formula  space group  method  remark  magnetic moment [μB/formula unit]
Mg2GaO5B  Pbam  r2SCAN  -  0.00
berthierite (FeSb2S4)  Pnma  r2SCAN  -  0.00
Al2TiLa3O9  Cmmm  LAK  another spin order may be lower  0.98
FeRuSr2O6  C2/m  HSE06  other calculations of this phase find no net moment  8.0
CaAg2CuF8  I-4  LDA  -  0.00
CrSc2F8  C2/m  PBEsol+U  -  4.00
Hf2NiO5  Cmcm  r²SCAN+U  -  0.00
InFeS3  Cmcm  r2SCAN  -  0.00
ZnSiAs2  P-4m2  HSE06  -  0.00
Li2HgO2  R-3  r2SCAN  -  0.00
Pb3U  P4/mmm  r2SCAN  -  0.00
BaCaAlRuO6  P1  r2SCAN  -  0.00
NiCoV2Si2  R-3m  r2SCAN  another spin order may be lower  2.29
KLiZnTe2  I-4m2  r2SCAN  -  0.00
TiRaO3  Amm2  r2SCAN  -  0.00
Al3MgEu  I-4m2  HSE06  another spin order may be lower  7.11
NiCoRb3O4  Cmcm  r2SCAN  another spin order may be lower  2.00
Fe2MnP2  I4/mmm  PBE  -  3.67
Ba3PbSe4  Pm-3m  r²SCAN+rVV10  -  0.00
thiospinel V2CuS4  -  RPBE  -  3.00
Ni5Mn  P-62m  PBEsol  -  5.81
LiTi3N4  Cmmm  r2SCAN  -  0.00
MoNbAlO7  Cm  r²SCAN+rVV10  -  0.00
CrRbH4  C2/m  r²SCAN+rVV10  -  0.00